Calculated properties

Compound & Space group & Method & Energy of the lowest competing structure found in a search relative to this crystal [meV per atom] \\
\hline
tetragonal CsRh$_6$Te$_2$ & P4/mmm & a search for other structures (r²SCAN+rVV10, from learned potentials' guesses) & 1 \\